DFT results

PBE run on orthorhombic disilicon dinitride oxide (Si2ON2) in No. 61 finished: unit-cell volume = 235.2 Å³, number of atoms in the cell = 20, volume per atom = 11.76 Å³
PET-OMat-S (machine-learned potential) run on monoclinic silicon carbide (SiC) in No. 12 finished: unit cell volume (16 atoms) = 175.0 Å³
MACE-MPA-0 (machine-learned potential) run on tetragonal CoNi3Ag2Al6 in No. 107 finished: unit cell volume = 320.3 Å³, number of formula units Z = 2
LAK run on tetragonal aluminum niobate (AlNbO4) in No. 119 finished: unit cell volume = 142.0 Å³, number of atoms in the cell = 12, volume per atom = 11.83 Å³